{"formula": "Ca2P2S6", "sg": "P2_1/c", "xc": "r2SCAN meta-GGA", "bandgap pressure coefficient αP [meV/GPa]": -12.6, "computed band gap volume deformation potential [eV]": 0.47, "computed direct band gap deformation potential ∂Eg,dir/∂ln V [eV]": 0.14, "bulk modulus [GPa]": 36.9}
{"formula": "Hg2SiO4", "sg": "Fddd", "xc": "r²SCAN+D4", "magnetic moment [μ_B/atom]": 0.00}
{"formula": "Rb2PbSn2S4", "sg": "C2/m", "xc": "r²SCAN + spin-orbit coupling", "VB spin splitting [meV]": 0.00, "valence-band spin-splitting coefficient α [eV Å]": 0.00, "conduction-band spin splitting Δc [meV]": 0.00, "spin-splitting strength α in the conduction band [eV Å]": 0.00}
{"formula": "NaGaS3", "sg": "P2_1", "xc": "r2SCAN meta-GGA", "enthalpy of formation [eV per atom]": -0.84}